Computed values

- CaPd2In2 (P4/nmm): DFT-r2SCAN cell volume (Z = 2) 225.6 Å³, volume per atom 22.56 Å³